Simulation summary

* monoclinic K₂CeCrSe₄ [P2/m, no. 10]: r2SCAN+rVV10 energy above the convex hull 95 meV per atom, energy of cohesion 4.08 eV atom⁻¹, mass density 4.47 g/cc
* triclinic Cu₄Ga₃AlSe₈ [P1, no. 1], (001) surface plane, top layer Cu, then Se, Cu, Se and Al, from the bulk band edges: r²SCAN surface IP 5.08 eV